Calculated properties

## (111) L12 lanthanum tristannide surface (space group Pm-3m, No. 221)
r2SCAN results
remark: on (111), N next to La, H to La and Sn
NH3 dissociation barrier starting from the gas-phase molecule at the r2SCAN level: 0.80 eV
energy barrier for NH3 dissociation from the molecularly adsorbed state (r²SCAN): 1.61 eV
r2SCAN saddle-point energy for NH3 dissociation: 0.8 eV